[r2SCAN] Ce3BeCrS7 (space group P63), at 300 K: percentage ratio of third-order to harmonic forces under classical thermal sampling = 19, percentage contribution of four-phonon processes to the scattering of heat-carrying phonons = 5, tunnelling contribution as a percentage of thermal conductivity = 8
[PBEsol+DMFT] Pb2CuO4 (space group I4/mmm): largest paramagnetic-state d-shell local moment at long times = 0.037 μB, maximum short-time (τ = 0) d-shell moment = 0.834 μB, quasiparticle mass enhancement factor m*/m_b = 1.044
[r2SCAN] BeGaAlSe4 (space group I-4): calculated smallest direct band-gap energy E_g,dir = 2.34 eV
[r2SCAN] Y2Rh2Ag (space group P4/mbm): orbital-resolved DOS at E_F for Y 4d (eV⁻¹ per Y atom) = 0.49, orbital-resolved DOS at E_F for Rh 4d (eV⁻¹ per Rh atom) = 0.43, orbital-resolved DOS at E_F for Ag 4d (eV⁻¹ per Ag atom) = 0.066
[r²SCAN with HSE06 band edges] barium zinc fluoride (space group Cmc2_1, No. 36), H interstitial (H_i), in the growth that favours it most: ΔE_f(q = +1) with the Fermi energy at the VBM = -2.83 eV, ΔE_f(q = -1) with the Fermi energy at the VBM = 6.84 eV
[r2SCAN] RbSnIO6 (space group P6_322, No. 182): electron effective mass in the ab plane = 0.51 m0, conduction-band effective mass along c = 0.99 m0
[HSE06] CuHg2GaTe3S (space group Cm): calculated band gap = 0.63 eV
[r²SCAN+U] CsTl2PuBr6 (space group P2_1/c, No. 14): average net Bader charge per Cs atom = 0.87 e, average net Bader charge per Tl atom = 0.71 e, average net Bader charge per Pu atom = 1.95 e, average net Bader charge per Br atom = -0.71 e
[r2SCAN] NiPt6Al (space group Fmmm, No. 69): average volume per atom = 14.6 Å3/atom
[r2SCAN] SrAuSb (space group P-6m2, No. 187), +1.6% uniaxial strain along [11-20]: frequency of the lowest Γ-point optical mode (negative values denote imaginary frequencies) = 34.22 cm⁻¹
[r2SCAN] YMg2In3 (space group Cmmm, No. 65): formation energy from the elements = -0.38 eV per atom
[r2SCAN] CaYIn2 (space group P4/mmm, No. 123): orbital-resolved DOS at E_F for Ca 3d (eV⁻¹ per Ca atom) = 0.28, orbital-resolved DOS at E_F for Y 4d (eV⁻¹ per Y atom) = 0.84, orbital-resolved DOS at E_F for In 5s (eV⁻¹ per In atom) = 0.036, orbital-resolved DOS at E_F for In 5p (eV⁻¹ per In atom) = 0.32